First-principles data

At the rev-vdW-DF2 level, arsenic(III) oxide [R3m, rhombohedral] shows a volume of the unit cell (hexagonal axes) of 272.1 Å³ and a number of atoms in the cell of 15.
At the rVV10 level, BFCl2 [Cmcm, orthorhombic] shows a volume of the conventional unit cell (Z = 4) of 341.7 Å³ and a volume per atom of 21.35 Å³.
According to PBE0, Cu2MnIn [Fm-3m, cubic] has a cell volume V (16 atoms) of 245.6 Å³ and a volume per atom of 15.35 Å³.
According to PET-OMAD-S+D3(BJ) (machine-learned potential), AlPS2Se2 [C2, monoclinic] (remark: doubtful: it relaxed to a cell whose proportions differ from the given one's by over 8%) has a cell volume of 263.0 Å³, a number of atoms in the cell of 12 and a volume per atom of 21.92 Å³.
At the r2SCAN+rVV10 level, BaYNO [Pca2_1, orthorhombic] shows a unit cell volume of 330.7 Å³, a number of formula units Z of 4 and a volume per atom of 20.67 Å³.
At the MACE-MPA-0 (machine-learned potential) level, T1-phase sodium niobate shows a unit-cell volume of 494.6 Å³, a number of atoms in the cell of 40 and a volume per atom of 12.37 Å³.
According to PBEsol, Ca2AuO2Cl [R-3m, rhombohedral] has a cell volume (hexagonal axes, Z = 3) of 332.3 Å³.
At the PBEsol level, Ti2MoPt [Fm-3m, cubic] shows a unit cell volume (16 atoms) of 239.5 Å³.
According to PBEsol, InGaNSb [Pmn21] has a unit cell volume (8 atoms) of 167.4 Å³.
At the r2SCAN+U level, KNiO(PO4) [Pna2_1, orthorhombic] shows a conventional cell volume (64 atoms) of 805.8 Å³ and a volume per atom of 12.59 Å³.
According to SCAN, Na3Ag3SbAs [R3m, rhombohedral] has a unit cell volume (hexagonal axes, Z = 3) of 580.9 Å³.
According to r²SCAN, ordered Ba5N2Se0.5S1.5 [P1, triclinic] has a conventional cell volume of 559.0 Å³, a number of atoms in the cell of 18 and a volume per atom of 31.06 Å³.